Calculated properties

Calculations on HfZrTa2N2 (Imma, No. 74) with BEEF-vdW yield a cell volume per atom of 14.5 Å^3/atom.

With PBEsol, we obtain for LiNbO2 (P63/mmc) (-1% biaxial strain in the (10-10) plane) a lowest q = 0 optical phonon frequency ν_opt (minus sign if imaginary) of 73.65 cm-1, an average electronic part of the relative permittivity of 8.581 and a static refractive index n(0) averaged over directions of 2.929.